Pd4InSi (Pnma, No. 62) by r²SCAN → bulk modulus 149 GPa